Computed values

We ran PBE0@PBE on InRbTe2 (I4/mcm, #140) and found that its calculated band gap is 2.4 eV.
When vanadium(II) selenide (P63/mmc, #194) is calculated with HSE06 hybrid DFT (remark: not the ground state), the calculated band gap is 0.0 eV.
We ran r2SCAN meta-GGA on copper tantalum sulfide (I-42m, #121) and found that its calculated band gap is 0.8 eV. As measured, Cu3TaS4 (sulvanite, P-43m) has a band gap of 2.75 eV.
When ZnLi2Ge (F-43m, #216) is calculated with BLYP, the calculated band gap is 0.0 eV.
When ilmenite-type TlSbO3 (R-3) is calculated with HSE06 hybrid DFT, the calculated band gap is 3.3 eV.
When SnMgNa2 (P63/mmc, #194) is calculated with HSE06 hybrid DFT, the calculated band gap is 0.3 eV.
We ran HSEsol on Sn3Ba3KCl13 (P3, #143) and found that its calculated band gap is 4.5 eV.
When AlGa3As4 (R3m, #160) is calculated with HSE06 hybrid DFT, the calculated band gap is 1.6 eV. In experiments on Ga0.75Al0.25As (alloy, F-43m), the band gap is 1.81 eV (film, 300 K, direct, reflectivity).
We ran DFT (PBEsol) on w-BN (P63mc) (at 7.5 GPa) and found that its calculated band gap is 4.9 eV. Experimentally, BN (phase not stated) at ambient pressure has a band gap of 5.9 eV (298 K).
When Mn3Cu3O8 (Imm2, #44) is calculated with r2SCAN+U, the calculated band gap is 0.0 eV.
When thallium(III) oxychloride (Pmmn, #59) is calculated with HSE06 hybrid DFT, the calculated band gap is 1.9 eV.
We ran r2SCAN meta-GGA on Pd3Ni3Ge2As (P-62m, #189) and found that its calculated band gap is 0.0 eV.
We ran HSE06 hybrid DFT on CuLa4LiO8 (Cmmm, #65) and found that its calculated band gap is 2.7 eV.
We ran WC on Ta3Nb (P4/mmm, #123) and found that its calculated band gap is 0.0 eV.
When PdRaO2 (Cmcm, #63) is calculated with HSE06 hybrid DFT, the calculated band gap is 3.4 eV.
We ran DFT-LDA on Zr (Fm-3m) and found that its calculated band gap is 0.0 eV. As measured, Zr (hexagonal, P63/mmc) has a band gap of 0 eV (a metal, no gap).